Formula, Space group, Method, Remark, Result
Y₄O₄S₃, Amm2, r2SCAN, -, cell volume V 372.0 Å³; number of formula units Z 2
AuCu₂In, P-3m1, PET-OMAD-S (machine-learned potential), -, cell volume V 62.80 Å³; number of atoms in the cell 4
ordered GaP₀.₅As₀.₅, Cm, GFN1-xTB (tight binding), -, cell volume V (24 atoms) 556.2 Å³
Ni5GeP, P4/mmm, r2SCAN, -, cell volume V (Z = 1) 78.82 Å³
PbSn, R-3m, TPSS, -, cell volume V (hexagonal axes) 950.8 Å³; number of formula units Z 12; volume per atom 39.61 Å³
RuCoPtSi₆, Cmmm, MACE-MPA-0 (machine-learned potential), -, cell volume V 532.4 Å³; number of atoms in the cell 36
PtSnS4, P-3m1, r2SCAN+rVV10, -, cell volume V 125.8 Å³; number of formula units Z 1; volume per atom 20.96 Å³
TiRuGa, P-62m, HSE06, -, cell volume V 130.8 Å³; number of formula units Z 3
BaCaGa2, P4/mmm, r2SCAN, -, cell volume V 115.4 Å³; number of atoms in the cell 4; volume per atom 28.85 Å³
LaBi₃Ti₃O₁₂, Pc, r2SCAN+rVV10, -, cell volume V 478.8 Å³; number of atoms in the cell 38; volume per atom 12.60 Å³
GdThTe₄, Imm2, r2SCAN+rVV10, -, cell volume V 379.7 Å³; number of atoms in the cell 12
HfFe₄Pd, F-43m, WC, -, cell volume V (24 atoms) 310.7 Å³
LaNiSn₂, Cmcm, MACE-MPA-0 (machine-learned potential), -, cell volume V 383.1 Å³; number of atoms in the cell 16
AgPd₇Al, Imm2, PBEsol, -, cell volume V (18 atoms) 263.0 Å³; volume per atom 14.61 Å³
NaPd₃Hg₅, P6/mmm, r2SCAN, -, cell volume V (Z = 1) 200.6 Å³
Ga₅AlAs₂Sb₄, P3m1, MACE-MPA-0 (machine-learned potential), -, cell volume V 334.1 Å³; number of atoms in the cell 12
CsThCuPo₃, Cmcm, r2SCAN+rVV10, -, cell volume V 912.0 Å³; number of formula units Z 4
ordered InP₀.₂₅As₀.₇₅, P3m1, PET-OMat-S (machine-learned potential), -, cell volume V (8 atoms) 230.8 Å³
Mg₂PCl, R3m, r2SCAN+D3(BJ), -, "cell volume V (hexagonal axes, Z = 3) 292.9 Å³; volume per atom 24.41 Å³"
In₂Ga₂P₃As, R3m, PBE, -, "cell volume V (hexagonal axes, 24 atoms) 584.8 Å³"
IrPtCo₂Cu₂, P3m1, SevenNet-l3i5 (machine-learned potential), -, cell volume V 153.4 Å³; number of formula units Z 2
Zr2HfPdSi4, Pm, PBEsol, -, cell volume V 132.5 Å³; number of atoms in the cell 8
BaMnOsO₆, P312, PBEsol, doubtful, cell volume V 127.3 Å³; number of formula units Z 1
Co3Al4, R-3m, r2SCAN, -, "cell volume V (hexagonal axes, 21 atoms) 266.2 Å³"